Computed values

Crystal, Space group, Method, Remark, Result
ScAl2N3, "I-4m2, #119", GGA-PBEsol, -, conventional cell volume (12 atoms) 140.0 Å³
NaAgO, "Cmme, #67", r²SCAN, -, conventional cell volume (Z = 4) 183.4 Å³
W3MoS6Te2, Pm, r2SCAN+D3(BJ), -, conventional cell volume 239.9 Å³; number of atoms in the cell 12
Y3AlO, "Pm-3m, #221", GGA-PBEsol, -, conventional cell volume (Z = 1) 102.1 Å³
PtAu, P4/mmm, EAM (force field), -, conventional cell volume 34.10 Å³; number of formula units Z 1
NbB2, P63/mmc, r²SCAN, -, conventional cell volume (12 atoms) 118.4 Å³
simple cubic antimony, -, MACE-MPA-0 (machine-learned potential), -, conventional cell volume (1 atom) 29.97 Å³; volume per atom 29.97 Å³
SmZn3P3, "P63/mmc, #194", r²SCAN, -, conventional cell volume 276.1 Å³; number of atoms in the cell 14
TiMoGeC3, "P3m1, #156", HSE, -, conventional cell volume (Z = 2) 149.7 Å³; volume per atom 12.48 Å³
C12H8AgN5S3, "C2, #5", rVV10, doubtful: it relaxed to a cell whose proportions differ from the given one's by over 8%, conventional cell volume (Z = 2) 738.9 Å³
W2Mo2S3Se5, "Pm, #6", GFN1-xTB (tight binding), -, conventional cell volume (12 atoms) 221.8 Å³; volume per atom 18.49 Å³
Fe15GaGe4, "P4/mmm, #123", r²SCAN, -, conventional cell volume (20 atoms) 244.6 Å³; volume per atom 12.23 Å³